## HPN<sub>2</sub> (P2<sub>1</sub>2<sub>1</sub>2<sub>1</sub>, no. 19)
DFT (PBEsol) results
unit cell volume: 154.2 Å³
number of formula units Z: 4
volume per atom: 9.636 Å³

## Ca<sub>2</sub>Ni<sub>4</sub>IrSb<sub>3</sub> (P-4m2, no. 115)
r2SCAN meta-GGA results
unit cell volume (10 atoms): 184.8 Å³
volume per atom: 18.48 Å³

## NbOBrCl (C2, no. 5)
r2SCAN+rVV10 results
unit cell volume: 348.5 Å³
number of formula units Z: 4

## IrAl (R-3m, no. 166)
MACE-MPA-0 (machine-learned potential) results
unit cell volume (hexagonal axes, 6 atoms): 81.79 Å³

## Au<sub>7</sub>Pb (Fm-3m, no. 225)
PET-OMat-S (machine-learned potential) results
unit cell volume: 615.5 Å³
number of formula units Z: 4

## Ta<sub>2</sub>V<sub>3</sub>Ge (R-3m, no. 166)
mBEEF results
unit cell volume (hexagonal axes, Z = 3): 263.9 Å³

## ZnHfF6 (Fm-3m)
DFT (PBEsol) results
unit cell volume (Z = 4): 517.6 Å³

## PbCu<sub>5</sub>Pt<sub>2</sub>O<sub>12</sub> (Pn-3, no. 201)
r2SCAN meta-GGA results
unit cell volume: 410.4 Å³
number of atoms in the cell: 40